First-principles data

rhombohedral PbTlSeCl (R3m) by r²SCAN shifted to the HSE06 gap + SOC -> theoretical onset above band gap 0.24 eV, onset of direct absorption at 10 per μm 2.28 eV, direct absorption at 589 nm 6.7 per μm, efficiency of an ideal solar cell 0.5 μm thick by direct absorption 25.7 %
L-Mg₂NF, at 300 K by r²SCAN -> lattice thermal conductivity 15 W/(m K), isotopically pure lattice thermal conductivity 15 W/(m K), lattice thermal conductivity in 100 nm grains 8.2 W/(m K), lattice thermal diffusivity 5.0 mm²/s, isochoric heat capacity 2.94 MJ/(m³ K), heat capacity weighted anharmonic linewidth percent of frequency 2.0
tetragonal ScBaSb (P4/nmm) by GGA-PBEsol -> lowest optical phonon at the zone centre (negative if imaginary) 55.21 cm⁻¹
triclinic PdSi₃P₂ (P1), conduction-band electrons by HSE06 + SOC -> Seebeck coefficient at 600 K (doping 1e+18 per cm³) -234 μV/K, Seebeck coefficient at 600 K (doping 1e+19 per cm³) -239 μV/K, Seebeck coefficient at 600 K (doping 1e+20 per cm³) -104 μV/K
LaScO₃(100) with a K(110) overlayer by r²SCAN+rVV10 with HSE06 band edges -> electron barrier 1.42 eV
monoclinic RuFeTe₄ (P2/m) by r²SCAN + SOC (remark: The undoped crystal's own electrons and holes change the coefficient by 10 μV/K or more up to 10¹⁹ per cm³ at 600 K and up to 10²⁰ at 900 K, and the second set's often at heavier doping and lower temperature too. Those values hang on the gap, and on giving electrons and holes the same relaxation time. r2SCAN usually makes a gap too narrow) -> undoped Seebeck coefficient (300 K) 382 μV/K, undoped Seebeck coefficient (600 K) 147 μV/K, undoped Seebeck coefficient (900 K) 43 μV/K
monoclinic In₂Li₂SiS₆ (Cc) by r²SCAN -> strongest infrared line 535 cm-1, strongest infrared line's intensity 528 km/mol, total infrared intensity 4228 km/mol, highest polar longitudinal frequency 575 cm-1
tetragonal Ta₂La₃N₆ (I4/mmm) by r²SCAN -> phonon energy below which half of the resistivity at 77 K lies 13 meV
tetragonal Ge₃Si₂C (I4̄m2), -1% biaxial strain in the (001) plane by PBEsol+D3(BJ) -> density of states within about 0.2 eV of the Fermi level 0.051 states/eV per atom
monoclinic RuFeLi₄O₆ (C2) by r²SCAN+U -> energy above hull 1 meV/atom, density 4.35 g/cm³
P63/mmc Hf(0001) on C2/c CaGa4O7(100) by r²SCAN+rVV10 (remark: this method failed a lab check: work of separation) -> work of separation 3.26 J/m²
orthorhombic GaCoMg (Cmcm) by r²SCAN -> formation energy -0.21 eV/atom
orthorhombic CdCa₂SrO₄ (Cmmm) by HSEsol -> formation energy -2.52 eV/atom
rhombohedral Mn₃YbBa₄O₁₂ (R3̄m) by r²SCAN+U -> electrons per atom (filled shells, Ba 5p) 5.9, band centre from the Fermi level (filled shells, Ba 5p) -10.59 eV, electrons per atom (filled shells, Yb 5d) 1.5, band centre from the Fermi level (filled shells, Yb 5d) -2.82 eV, electrons per atom (filled shells, Yb 4f) 12.9, band centre from the Fermi level (filled shells, Yb 4f) -2.07 eV
rhombohedral Sn₄Zn₄K₇Cs₃Te₁₇ (R3m) by r²SCAN+rVV10 -> bulk modulus 18 GPa
rhombohedral Ca₃LiSbO₆ (R3̄c), conduction-band electrons by HSE06 + SOC -> Seebeck coefficient at 300 K (doping 1e+18 per cm³) -387 μV/K, Seebeck coefficient at 300 K (doping 1e+19 per cm³) -198 μV/K, Seebeck coefficient at 300 K (doping 1e+20 per cm³) -61 μV/K
CsRbCd2Bi2 (P4mm), on the lattice of CsRbMg2Bi2 by mBEEF -> density of states within about 0.2 eV of the Fermi level 0.100 states/eV per atom
ZnSnSb2 (I-42d) by r²SCAN + SOC (remark: The undoped crystal's own electrons and holes change the coefficient by 10 μV/K or more up to 10¹⁸ per cm³ at 300 K, up to 10¹⁹ at 600 K and up to 10²⁰ at 900 K, and the second set's often at heavier doping and lower temperature too. Those values, of which some even have their sign reversed, hang on the gap, and on giving electrons and holes the same relaxation time. r2SCAN usually makes a gap too narrow) -> undoped Seebeck coefficient (a, 300 K) -114 μV/K, undoped Seebeck coefficient (a, 600 K) -126 μV/K, undoped Seebeck coefficient (a, 900 K) -114 μV/K, undoped Seebeck coefficient (c, 300 K) -106 μV/K, undoped Seebeck coefficient (c, 600 K) -110 μV/K, undoped Seebeck coefficient (c, 900 K) -95 μV/K
hexagonal Al₃RuZr₂ (P6₃/mmc), (101̄1) face, terminated by 2 Al over Zr by r²SCAN -> work function 4.04 eV
trigonal MnCd₂Te₃ (P3m1) by r²SCAN+rVV10 -> volume 33.4 Å³/atom
m-zirconium(IV) oxide, nitrogen–vacancy defect pair (NO–VO) by PBE0 (remark: the host may rearrange around N_O–v_O(+7); N_O–v_O(+7) may not be converged; N_O–v_O(+6) may not be converged) -> transition level above valence band (+7/+6) 1.01 eV
CsZnI3 (Cmc21), start: r²SCAN by GW (G₀W₀@r²SCAN) -> theoretical band gap 5.11 eV
orthorhombic Bi₃TiBa₃ (Cmce) by r²SCAN+rVV10 -> mean Bader charge (Ba) 1.28 e, mean Bader charge (Ti) 1.10 e, mean Bader charge (Bi) -1.65 e
cubic TaRbF₃ (Pm3̄m), -0.75% biaxial strain in the (001) plane by r²SCAN -> density 6.757 g/cm³, mean distance to the nearest neighbour 2.322 Å, shortest distance from F to its first shell of neighbours 2.138 Å, longest distance from F to its first shell of neighbours 2.173 Å, strain normal to the (001) plane 0.871 %